formula  symmetry  method  Im(ñ) of the film at 248 nm  film RI at 248 nm
Hf4AsN4Br2  P63/mmc  r²SCAN+D4, with independent particles  1.44  2.82
rhombohedral Nd2Ru3Pd  No. 166  r²SCAN, with independent particles  2.73  1.65
Sc5Zr4N10  C2/m  r²SCAN, with independent particles  1.20  2.59
monoclinic Ag2Sn2Te3  No. 14  r²SCAN+rVV10, with independent particles  2.06  1.47